DFT results

compound, symmetry, case, functional, remark, result
Lu4FeCo3C4, Pmmm, -, DFT-PBEsol, -, B_0 155 GPa
PtCr2O6, "Pnnm, No. 58", T = 300 K, r2SCAN+U, -, frequency at 50% cumulative lattice thermal conductivity for 100 nm grains 107 cm⁻¹; frequency at 90% cumulative lattice thermal conductivity for 100 nm grains 255 cm⁻¹
rhombohedral BiAlO3, "R3c, No. 161", "Na_Bi defect, substitution level 1/8", DFT-PBEsol, -, substitutional energy 1.60 eV
SrEr2O4, "Pnma, No. 62", -, DFT-r2SCAN, -, specific heat capacity at constant volume c_V (T = 298 K) 0.300 J g⁻¹ K⁻¹
Ca3LaMn4O12, "Pm, No. 6", -, r2SCAN+U, -, "volume dependence of the magnetic moment, ∂ln m/∂ln V 0.55; bulk modulus (K) 183 GPa"
Ca(N3)2, Fddd, -, DFT-r2SCAN, without LO-TO splitting, maximum zone-center phonon frequency (no LO-TO splitting) 2190 cm⁻¹
Ti6NbPd5, "Immm, No. 71", -, DFT-r2SCAN, -, theoretical band gap 0.00 eV
Hg2PbSiP4, "I-4, No. 82", -, DFT-r2SCAN, -, "lattice thermal conductivity along the most conductive direction at 300 K (BTE, r2SCAN) 1.87 W m-1 K-1"